{"formula": "C14H24Si2", "sg": "C2/m", "case": "at 1 GPa", "xc": "r2SCAN+D3(BJ)", "calculated lowest direct bandgap [eV]": 4.825}
{"formula": "In3AlP3As", "sg": "Pmm2", "xc": "HSE06 hybrid DFT", "calculated lowest direct bandgap [eV]": 1.609}
{"formula": "InGa4AlP6", "sg": "P3m1", "xc": "r2SCAN+SOC", "calculated lowest direct bandgap [eV]": 1.601}
{"formula": "Zn5Hg2Se7", "sg": "R3m", "xc": "HSE06 hybrid DFT", "calculated lowest direct bandgap [eV]": 1.053}
{"formula": "In5P4Sb", "sg": "I-4", "xc": "HSE06 hybrid DFT", "calculated lowest direct bandgap [eV]": 1.069}
{"formula": "Sc2CF2", "sg": "P-3m1", "xc": "v2-sregTM", "calculated lowest direct bandgap [eV]": 1.476}
{"formula": "CaIn2S4", "sg": "R3m", "xc": "revTPSS", "calculated lowest direct bandgap [eV]": 1.146, "expt.": "CaIn2S4 (Fd-3m): band gap 1.98 eV"}
{"formula": "Sc2S3", "sg": "Fddd", "xc": "LC-ωPBE", "calculated lowest direct bandgap [eV]": 6.737, "expt.": "band gap 2.8 eV"}